{"formula": "Mo1 Se1 Te1", "sg": "P-6m2", "xc": "DFT-LDA", "unit cell volume (Z = 2) [Å³]": 132.7}
{"formula": "Ba2 I5 Tl1", "sg": "Cc", "xc": "GGA-PBE", "unit cell volume [Å³]": 1798, "number of atoms in the cell": 32}